Formula; Symmetry; Theory; Result
vacancy-ordered double perovskite Cs₂PdI₆; -; AM05; "unit-cell volume 1415 Å³; number of atoms in the cell 36"
In2AlAs3; P3m1; SevenNet-l3i5 (machine-learned potential); unit-cell volume (Z = 1) 165.6 Å³
Sc₂IrPd; Cmmm, #65; r²SCAN; "unit-cell volume 137.6 Å³; number of atoms in the cell 8"
Ta₂CuPdAl₂; C2/m, #12; r²SCAN; unit-cell volume (Z = 2) 178.9 Å³
rock-salt InAs; -; GFN1-xTB (tight binding); unit-cell volume (Z = 4) 156.2 Å³
D019 Mg₃Cd; -; OFR2; "unit-cell volume 166.5 Å³; number of atoms in the cell 8"
Mo₈Cr; I4/mmm, #139; PET-OMAD-S (machine-learned potential); "unit-cell volume 268.4 Å³; number of formula units Z 2; volume per atom 14.91 Å³"
GeTiO3; R-3; LDA; unit-cell volume (hexagonal axes, 30 atoms) 391.2 Å³
Mg₂Zr₂Al; I4/mmm, #139; rev-vdW-DF2; unit-cell volume (10 atoms) 209.0 Å³
dhcp La; P6₃/mmc, #194; r²SCAN; unit-cell volume (4 atoms) 149.0 Å³
Cs2RbBiF6; Fm-3m; SOGGA; unit-cell volume (40 atoms) 932.9 Å³
H₃CdSCl₃; Pm, #6; PET-MAD-S 1.6+D3(BJ) (machine-learned potential); unit-cell volume (8 atoms) 140.7 Å³